Simulation summary

HSE06 predicts that Ti on La's site in amorphous La2O3 (remark: this method missed its lab check; a learned potential made the glass) has a σ[ε_vert(0→+1) − E_VBM] over sites of 0.39 eV and a σ[ε_vert(-1→0) − E_VBM] over sites of 0.23 eV. r2SCAN+rVV10 gives RbInI2 (R-3m) a Rb 4p electron count per atom (filled states) of 6.0, a centre of gravity of the occupied Rb 4p states with respect to the top of the valence band of -10.41 eV, an In 5s electron count per atom (filled states) of 2.0, a centre of gravity of the occupied In 5s states with respect to the top of the valence band of -2.43 eV, an In 5p electron count per atom (filled states) of 0.9 and an I 5p electron count per atom (filled states) of 5.5. r2SCAN predicts that trigonal Ga3PAs2 (P-3m1) has an incompressibility of 87 GPa. TPSS predicts that monoclinic Pd10CdIn (C2/m) (remark: doubtful) has a density of states within about 0.4 eV of the Fermi energy of 0.934 states/eV per atom. r2SCAN predicts that WC-type MoC(0001) surface (top layer half a layer of C, then Mo) has a surface energy σ of 4.24 J m⁻². r2SCAN gives Cs2LiCo(CN)6 (Fm-3m) an avg. Bader vol. (Cs) of 40.3 Å^3, an avg. Bader vol. (Li) of 3.2 Å^3, an avg. Bader vol. (Co) of 7.6 Å^3, an avg. Bader vol. (C) of 10.2 Å^3 and an avg. Bader vol. (N) of 21.9 Å^3. r2SCAN gives Ba2GdRuO6 (Fm-3m) an energy separation to the next valence band of the same spin of 0.22 eV. r2SCAN+SOC predicts that tetragonal Pt4GaSn(101) surface (P4/mmm) (film thickness 13.7 Å) has a vacuum work function of 4.64 eV. HSE06 + SOC predicts that CB electrons in triclinic BiNbO4 (P-1) has a S at carrier concentration 1e+18 cm⁻³ and T = 300 K of -702 μV/K, a S at carrier concentration 1e+19 cm⁻³ and T = 300 K of -504 μV/K, a S at carrier concentration 1e+20 cm⁻³ and T = 300 K of -308 μV/K and a S at carrier concentration 1e+21 cm⁻³ and T = 300 K of -121 μV/K. r2SCAN predicts that glassy SiZrOxNy (Si:Zr = 78:22, O:N = 37:63) (remark: a learned potential made the glass) has an ε_s of 11.450. r2SCAN gives the (310) surface of Mn3Si (Pm-3n) a vacuum work function of 4.05 eV. r2SCAN gives trigonal TiO2 (P3121) a theoretical direct band gap of 4.06 eV. Experiment gives TiO2 (anatase, I41/amd) a smallest direct gap of 3.5 eV.